DFT results

- YScCSe (P-3m1): r2SCAN R at λ = 450 nm 34 %, R at λ = 550 nm 39 %, R at λ = 633 nm 38 %, R at λ = 650 nm 39 %
- BOF (Cm): r2SCAN+rVV10 calculated volume deformation potential of the minimum direct band gap 0.43 eV, bulk modulus (K) 17.9 GPa
- LaSc3O5 (Cmcm): r2SCAN average volume per atom 12 Å3/atom
- Mg4TeSe2S (P-4m2), magnesium vacancy defect (Vac_Mg), site 2g at 0 0.5 0.15: HSE06 trap level Et − Ev (-1/-2) 1.69 eV, trap depth Ec − Et (-1/-2) 1.17 eV
- Pd(AsF6)2 (P-1), holes: HSE06 + SOC (remark: The holes are so heavy that they may hop rather than move in bands, which the calculation assumes) peak τ-scaled power factor σS²/τ at 300 K 3.2 ×10¹⁰ W/(m K² s), peak τ-scaled power factor σS²/τ at 600 K 2.0 ×10¹⁰ W/(m K² s), peak τ-scaled power factor σS²/τ at 900 K 1.4 ×10¹⁰ W/(m K² s)
- LuCoH6 (R-3m), on the lattice of LaCoH6: GAM lowest ω_opt(Γ) (< 0 if imaginary) -317.3 cm-1, average electronic part of the relative permittivity 7.686, directionally averaged long-wavelength refractive index 2.772, birefringence Δn (ne − no) 0.186
- Sr2MnO2F2 (I4/mmm), on the lattice of Sr2CuO2F2: MS-B86bl calculated bandgap energy 0.0 eV
- V2O3F (Cmcm): r2SCAN+U F_vib(50 K) 72 meV per atom, F_vib(100 K) 71 meV per atom, F_vib(200 K) 65 meV per atom, F_vib(298 K) 51 meV per atom, F_vib(600 K) -25 meV per atom, F_vib(1000 K) -181 meV per atom